formula & functional & holes' deformation potential [eV] \\
\hline
stannite CdCu$_{2}$SiTe$_{4}$ & strained cells' levels (r²SCAN, without spin-orbit coupling) & 1.9 \\